hexagonal Mg2Ni / DFT (PBEsol) / unit-cell volume 299.2 Å³ / number of formula units Z 6 / volume per atom 16.62 Å³
Na3As-type Na3P / DFT-LDA / unit-cell volume 174.8 Å³ / number of formula units Z 2
Cd3HgS3Te (R3m) / vdW-DF / unit-cell volume (hexagonal axes) 707.2 Å³ / number of formula units Z 3
Sc3FeBC3 (Cm) / DFT (PBE) / unit-cell volume (16 atoms) 185.8 Å³
ordered Ge0.75Si0.25O2 (P2_1/c) / r²SCANh / unit-cell volume 211.4 Å³ / number of atoms in the cell 24
ordered MgSe0.75Te0.25 (Cm) / SevenNet-0 (machine-learned potential) / unit-cell volume 458.6 Å³ / number of atoms in the cell 16
rutile O2V (P4_2/mnm) / SevenNet-l3i5 (machine-learned potential) (remark: doubtful: it relaxed to a cell whose proportions differ from the given one's by over 8%) / unit-cell volume 61.86 Å³ / number of atoms in the cell 6
SmNi2As2 (I4/mmm) / r2SCAN meta-GGA / unit-cell volume 162.7 Å³ / number of atoms in the cell 10